According to HSE06 hybrid DFT, the strontium niobium selenide SrNbSe3 (space group Pm-3m) has a calculated E$_g$ of 0.0 eV.

According to r2SCAN meta-GGA, SrAg$_3$In$_4$ (space group P4/mmm) has a reflectivity at 450 nm of 70 %, a reflectivity at 550 nm of 70 %, a reflectivity at 633 nm of 71 % and a reflectivity at 650 nm of 74 %.

At the r²SCAN+rVV10 level, Ba$_6$RhP$_2$Br$_3$ (space group C2/m) shows an energy above the convex hull of 0.0 meV per atom, a cohesive energy E$_c$ of 4.17 eV per atom and a D$_{calc}$ of 4.74 g/cc.

At the r2SCAN meta-GGA level, MgPd$_2$PtB (space group P4/mmm) shows an incompressibility of 165 GPa.

According to r²SCAN+rVV10 and r²SCAN, RbTmS2 (space group R-3m) has a dimensionless Fröhlich coupling strength for electrons of 1.90, an electron polaron stabilization energy of 68 meV, a m*$_{pol}$ (electron) of 0.77 mₑ, a Fröhlich coupling constant α for holes of 2.28, an E$_{bind}$ of the hole polaron of 81 meV and a m* (hole polaron) of 1.3 mₑ.

According to r2SCAN meta-GGA, Y2Rh3Ir (space group R-3m) (remark: metallic, and in good metals electrons carry most of the heat) has a B/G ratio of 2.44, a longitudinal speed of sound of 5.09 km/s, a v$_t$ of 2.62 km/s, a Debye sound velocity v$_D$ of 2.94 km/s, a T$_D$ of 336 K and a glass limit of κ$_{lat}$ of 0.85 W/(m·K).

At the r2SCAN meta-GGA level, Hf$_5$CoZn$_4$ (space group P4/mmm) shows a first-neighbor distance r(Hf–Co) of 2.77 Å and a first-neighbor distance r(Hf–Zn) of 2.83 Å.

According to DFT-LDA, SnS$_2$ (space group Fd-3m) ([001] axis strained by -3.6%, remaining dimensions unchanged) has an energy relative to the unstrained structure of 7.018 meV per atom and a uniaxial tensile stress (negative in compression) of -2.862 GPa.